Computed values

triclinic Ag₅Zn₂Al₂ (P1̄)
functional: r2SCAN
incompressibility: 89 GPa

tetragonal CsTl(SH)₂ (I4/m)
functional: r2SCAN+rVV10
absolute value of eQV_zz/h at the sulfur nucleus: 27.3 MHz
highest zero-field quadrupole resonance frequency of the S nuclei: 13.7 MHz

orthorhombic MgScHf₂N₄ (Imma)
functional: r2SCAN
DOS(EF): 0.14 per eV per atom

double perovskite Ba₂YBiO₆, (110) face, terminated by a half-occupied layer of O over a half-occupied layer of O and Ba₂YBiO₂, from the bulk band edges
functional: r2SCAN
surface ionisation energy: 6.31 eV

cubic SrPt (Fm3̄m)
functional: r2SCAN
enthalpy of formation: -0.69 eV/atom

tetragonal NaSr₄SnSe₄ (I4̄)
functional: r2SCANh
calculated bandgap: 1.91 eV

triclinic AuSe₄S₂Cl₂ (P1̄)
functional: r2SCAN+rVV10
calculated smallest direct gap: 0.52 eV
calculated band gap with SOC: 0.39 eV

monoclinic Nb₅SiAs₂ (C2/c), neutral Nb_As, 32-atom supercell, referenced to the pure elements
functional: HSE06
remark: doubtful: it includes the strain energy of another functional's geometry
formation enthalpy: 2.65 eV

monoclinic NiSc₂B₄O₁₀ (P2₁/c)
functional: r2SCAN+U shifted to the HSE06 gap
optical absorption edge at 1 μm⁻¹ (direct transitions only): 5.81 eV
calculated absorption edge offset above Eg: 0.67 eV
optical absorption edge at 10 μm⁻¹ (direct transitions only): 6.40 eV
α_dir(589 nm): 0.00 per μm
η_max of an ideal 0.5 μm thick solar cell (direct transitions only): 0.0 %

monoclinic RbPuO₃Cl (P2₁/m)
functional: r2SCAN+U
enthalpy of formation: -2.48 eV/atom

KScNb2O6 (I-42m)
functional: r2SCAN
volume: 12.1 Å³/atom

tetragonal Cs₂AgCaF₆ (P4/mmm)
functional: r2SCAN
EFG tensor eigenvalue Vzz for Ca: 1.49 ×10²¹ V/m²
ηQ(Ca): 0.00
absolute value of eQV_zz/h at the calcium nucleus: 1.47 MHz
highest zero-field quadrupole resonance frequency of the Ca nuclei: 0.315 MHz

rhombohedral Ba₂LaTaO₆ (R3̄), +2.4% (101̄0) biaxial strain
functional: HSE06
lowest Γ-point phonon frequency excluding acoustic modes (imaginary reported as negative): 54.52 cm⁻¹

trigonal MgMn₂O₈ (P3̄m1)
functional: r2SCAN+rVV10 shifted to the HSE06 gap
refractive index in the long-wavelength limit: 2.32
ε∞: 5.37
index of refraction at 589 nm: 2.57
long-wavelength birefringence: 0.031
double refraction for 589 nm light: 0.039
Abbe no.: 5.2

Ba2Zn2Sb2O (P63/mmc), electrons
functional: HSE06 + spin-orbit coupling
thermopower S with 1e+18 carriers/cm³ at 900 K: -562 μV/K
thermopower S with 1e+19 carriers/cm³ at 900 K: -419 μV/K
thermopower S with 1e+20 carriers/cm³ at 900 K: -228 μV/K
thermopower S with 1e+21 carriers/cm³ at 900 K: -80 μV/K

PtGe (C2/m)
functional: r2SCAN
DOS(EF) (with SOC): 0.32 per eV per atom

orthorhombic Cs₂C₂O₄ (cesium oxalate) (Pbam)
functional: HSE06
calculated smallest direct gap: 4.96 eV
calculated band gap with SOC: 4.86 eV

wurtzite gallium nitride, (O_N + O_N) complex
functional: HSE06
binding energy of the complex for p-type limit, EF = Ev (isolated defects minus complex): -0.46 eV
binding energy of the complex for EF = Ev + Eg/2 (isolated defects minus complex): -0.46 eV
binding energy of the complex for n-type limit, EF = Ec (isolated defects minus complex): -0.28 eV
binding energy of the complex for neutral pair from neutral constituents (isolated defects minus complex): -0.28 eV

tetragonal FeNi₁₂Pt₃ (P4/mmm)
functional: r2SCAN
net magnetic moment μ: 0.85 μB/atom

Cr4GeS8 (F-43m), (110) surface, ending in S (out of CrS2) over CrS (out of CrS2) and Cr2GeS4
functional: r2SCAN
magnetic moment within the atomic spheres of the uppermost Cr atoms: 2.61 μ_B

tetragonal FePdPtAu (P4mm)
functional: r2SCAN
free-carrier plasma frequency: 6.08 eV
rms electron group velocity at EF: 6.73 ×10⁵ m/s
figure of merit ρ0λ: 11.0 ×10⁻¹⁶ Ω m²
minimum plasma energy ħω_p: 5.98 eV
ħω_p (max): 6.13 eV
best-axis ρλ: 10.7 ×10⁻¹⁶ Ω m²

Fd-3m TiW(110) [bcc (110)] on Fm-3m KBr(100), fit 2
functional: r2SCAN+rVV10 with HSE06 band edges
remark: this method failed a lab check: a barrier's change between two metals on one substrate
electron barrier height: 0.969 eV
hole barrier height: 4.55 eV

orthorhombic V₂O₃F (Amm2)
functional: r2SCAN+U
hole effective mass along the c axis: 1.7 m0
hole eff. mass (b direction): 2.8 m0
hole effective mass along a: 9.1 m0

orthorhombic BaPd₃Al₅ (Cmcm)
functional: r2SCAN
unscreened Drude plasma frequency ħω_p: 4.27 eV
smallest principal Drude plasma energy ħω_p: 2.61 eV
lowest-energy plasmon: 12.75 eV
negative of the ratio of the real to the imaginary part of the permittivity at 633 nm: 0.85
solar absorptance of an opaque sample: 35 %
visible light transmittance of a 10 nm film: 43 %

tetragonal Ba₂SrSc (P4mm)
functional: PET-MAD-S 1.6 (machine-learned potential)
remark: without LO-TO splitting
top zone-centre optical mode: 145 cm⁻¹

rhombohedral KHBr₂ (R3̄m)
functional: vdW-DF-cx
lowest Γ-point phonon frequency excluding acoustic modes (imaginary reported as negative): 55.22 cm⁻¹

tetragonal Rh₄AgZnGa₂ (P4/mmm)
functional: r2SCAN
⟨ε2^inter⟩ (800–2500 nm): 21

orthorhombic La₃GaO₆ (Cmc2₁)
functional: r2SCAN
rms vibrational amplitude of lanthanum along a single axis at T = 0 K: 0.033 Å
rms vibrational amplitude of gallium along a single axis at T = 0 K: 0.038 Å
rms vibrational amplitude of oxygen along a single axis at T = 0 K: 0.059 Å

tetragonal Y₃MnPd₁₂ (P4/mmm)
functional: r2SCAN
Y 4d orbital occupancy per atom: 2.0
occupied Y 4d band center relative to the Fermi level: -2.83 eV
Mn 3d orbital occupancy per atom: 5.4
occupied Mn 3d band center relative to the Fermi level: -2.98 eV
Pd 4d orbital occupancy per atom: 9.4
occupied Pd 4d band center relative to the Fermi level: -2.59 eV

α-NaFeO2-type SrHfN₂ (R3̄m)
functional: r2SCAN
centroid of the Sr-projected phonon DOS: 158 cm⁻¹
centroid of the Hf-projected phonon DOS: 134 cm⁻¹
centroid of the N-projected phonon DOS: 439 cm⁻¹

tetragonal WPt₂Ni (I4/mmm), cell parameters taken from TaPt₂Ni
functional: r2SCAN
mean ρ0 × λ over crystal directions: 12.09 10⁻¹⁶ Ω m²
ρ0λ within the basal plane: 10.25 10⁻¹⁶ Ω m²
ρ0λ along c: 18.85 10⁻¹⁶ Ω m²

Au8In2Al3 (Cmmm)
functional: r2SCAN
DOS(EF): 0.30 per eV per atom